Computed values

* wolframite-type ScTaO4 (P2/c), O migration by the vacancy mechanism, charge: -2, path: the easiest: HSE06 on a learned potential's paths diffusion barrier 1.21 eV